Cs2PaBr2Cl4 [C2/m] by r2SCAN+rVV10 → conventional cell volume 608.6 Å³, number of atoms in the cell 18
Sr2ZrRuO6 [C2/m, #12] by DFT-LDA (remark: doubtful) → conventional cell volume (20 atoms) 246.4 Å³
paraelectric SbSI by r2SCAN+rVV10 → conventional cell volume (12 atoms) 360.8 Å³
D023 ZrAl3 [I4/mmm, #139] by GGA-PBEsol → conventional cell volume 272.8 Å³, number of formula units Z 4, volume per atom 17.05 Å³
Cs2Sc2US6 [C2/m, #12] by r2SCAN+rVV10 → conventional cell volume (22 atoms) 632.1 Å³, volume per atom 28.73 Å³
Sc3Mn2Co4Sb5 [P-4, #81] by r²SCAN → conventional cell volume 536.8 Å³, number of atoms in the cell 28, volume per atom 19.17 Å³
RuCu2Al6 [P-3m1, #164] by PET-MAD-S 1.6 (machine-learned potential) → conventional cell volume (9 atoms) 146.1 Å³
La16Mn2Al11 [P-62m, #189] by GGA-PBE → conventional cell volume (Z = 1) 808.8 Å³
CaPdIn6 [P4/mmm, #123] by PET-OMat-S (machine-learned potential) → conventional cell volume 210.9 Å³, number of atoms in the cell 8, volume per atom 26.36 Å³
rock-salt NbC [Fm-3m] by HSE → conventional cell volume 88.32 Å³, number of atoms in the cell 8, volume per atom 11.04 Å³
LuScAs2 [R-3m, #166] by r2SCAN+rVV10 → conventional cell volume (hexagonal axes, Z = 3) 257.2 Å³
Nb2VMn3 [P4/mmm, #123] by r²SCAN → conventional cell volume 80.22 Å³, number of atoms in the cell 6, volume per atom 13.37 Å³
AmOCl [P4/nmm, #129] by r²SCAN → conventional cell volume 109.5 Å³, number of formula units Z 2
Ti2CuAl [Pmmm] by PET-OMAD-S (machine-learned potential) → conventional cell volume (Z = 1) 58.74 Å³, volume per atom 14.68 Å³
Li2HgCdO2BrCl [Pmma, #51] by GGA-PBE → conventional cell volume 305.4 Å³, number of formula units Z 2, volume per atom 19.09 Å³
Ga4N3As [Pmm2] by GFN1-xTB (tight binding) → conventional cell volume 121.7 Å³, number of formula units Z 1, volume per atom 15.22 Å³
Pb2Ta15O32 [R-3] by HSE → conventional cell volume (hexagonal axes) 1883 Å³, number of formula units Z 3
Cu3Au-type TiPt3 by r2SCAN-L → conventional cell volume 61.54 Å³, number of formula units Z 1
LuBr2I [Cmcm, #63] by GGA-PBEsol → conventional cell volume 489.2 Å³, number of formula units Z 4
AcCu7In6O14 [R-3] by r2SCANh → conventional cell volume (hexagonal axes) 1203 Å³, number of formula units Z 3, volume per atom 14.32 Å³
K2TlP7 [Cc, #9] by r2SCAN+rVV10 → conventional cell volume 1064 Å³, number of formula units Z 4
Y2PdPt3In2 [P3m1] by r²SCAN → conventional cell volume (8 atoms) 161.6 Å³
Cs2GeBr5I [I4mm] by GGA-PBEsol → conventional cell volume (18 atoms) 630.5 Å³
Na2SrCdCl6 [Fm-3m, #225] by r²SCAN → conventional cell volume 1251 Å³, number of atoms in the cell 40, volume per atom 31.28 Å³